Computed values

r2SCAN+rVV10 predicts that triclinic C14H18F4I2N2S2 in P-1, #2 has a field gradient Vzz (N) of -8.69 ×10²¹ V/m², a field gradient's asymmetry (N) of 0.19, a quadrupole coupling size (N) of 4.30 MHz, a highest NQR line (N) of 3.42 MHz, a field gradient Vzz (S) of -26.1 ×10²¹ V/m² and a field gradient's asymmetry (S) of 0.57.
r2SCAN+rVV10 gives orthorhombic Cs1 Rh1 Se3 U1 in Cmcm, #63 a field gradient Vzz (Cs) of 8.34 ×10²¹ V/m², a field gradient's asymmetry (Cs) of 0.41, a quadrupole coupling size (Cs) of 0.692 MHz, a highest NQR line (Cs) of 0.146 MHz, a field gradient Vzz (Rh) of -10.2 ×10²¹ V/m² and a field gradient's asymmetry (Rh) of 0.67.
r2SCAN gives orthorhombic Ag4 Au2 Pd1 in Cmmm, #65 a field gradient Vzz (Pd) of -1.07 ×10²¹ V/m², a quadrupole coupling size (Pd) of 17.1 MHz and a highest NQR line (Pd) of 5.01 MHz.
r2SCAN+rVV10 gives Ag2Pb3Br8 in C2/m a field gradient Vzz (Ag) of 10.2 ×10²¹ V/m² and a field gradient's asymmetry (Ag) of 0.05.
r2SCAN predicts that monoclinic Cr2 Li3 Mn1 Se6 in C2/m, #12 has a field gradient Vzz (Mn) of 0.66 ×10²¹ V/m², a field gradient's asymmetry (Mn) of 0.29, a quadrupole coupling size (Mn) of 5.30 MHz, a highest NQR line (Mn) of 1.56 MHz, a field gradient Vzz (Cr) of 0.57 ×10²¹ V/m² and a field gradient's asymmetry (Cr) of 0.33.
r2SCAN predicts that PdTiTeO6 in P-31c has a field gradient Vzz (Ti) of 3.08 ×10²¹ V/m², a field gradient's asymmetry (Ti) of 0.00, a quadrupole coupling size (Ti) of 18.4 MHz, a highest NQR line (Ti) of 3.94 MHz, a field gradient Vzz (Te) of 2.77 ×10²¹ V/m² and a field gradient's asymmetry (Te) of 0.00.
r2SCAN predicts that tetragonal Sn1 Ta2 Ti1 in P4/mmm, #123 has a field gradient Vzz (Ti) of -7.99 ×10²¹ V/m², a field gradient's asymmetry (Ti) of 0.00, a quadrupole coupling size (Ti) of 47.7 MHz, a highest NQR line (Ti) of 10.2 MHz, a field gradient Vzz (Ta) of -20.5 ×10²¹ V/m² and a field gradient's asymmetry (Ta) of 0.37.
r2SCAN predicts that orthorhombic Ga1 Nb1 Ti2 in Cmcm, #63 has a field gradient Vzz (Ti) of 2.66 ×10²¹ V/m², a field gradient's asymmetry (Ti) of 0.13, a quadrupole coupling size (Ti) of 15.9 MHz, a highest NQR line (Ti) of 3.40 MHz, a field gradient Vzz (Nb) of 2.69 ×10²¹ V/m² and a field gradient's asymmetry (Nb) of 0.97.